Computed values

formula & method & remark & work of adhesion W$_{adh}$ for rigid separation [J/m2] & interfacial spacing [Å] & contact work function [eV] & vacuum level (VL) shift due to the added sheet [eV] \\
\hline
monolayer phosphorene on Pt3Sn(111) & r²SCAN+rVV10 & the sheet didn't stay whole & 2.298 & 2.346 & 5.219 & -0.603 \\
1L-Bi$_{2}$Te$_{3}$ on an Y (0001) electrode & r²SCAN+rVV10 & the sheet didn't stay whole & 3.78 & 2.17 & 3.37 & 1.14 \\
1L-phosphorene on a Ca$_{2}$N electrode & r²SCAN+rVV10 & the sheet didn't stay whole & 1.92 & 2.64 & 3.59 & 0.683 \\
1L-WSi$_{2}$N$_{4}$ on a MoSi$_{2}$ (110) electrode & r²SCAN+rVV10 & - & 0.397 & 3.48 & 4.161 & -0.491 \\
1L-α-In$_{2}$Se$_{3}$ (octahedral In down) on a Sb (01-12) electrode & r²SCAN+rVV10 & - & 0.357 & 3.342 & 4.293 & -0.463 \\
1L-SnSe$_{2}$ on a Pt (100) electrode & r²SCAN+rVV10 & the sheet didn't stay whole & 3.46 & 1.86 & 5.82 & -0.583 \\
1L-ZrNCl on a Pt (111) electrode & r²SCAN+rVV10 & - & 0.422 & 3.162 & 5.844 & -0.661 \\
1L-PtS$_{2}$ on a Pd (111) electrode & r²SCAN+rVV10 & - & 1.73 & 2.12 & 5.39 & 0.0453 \\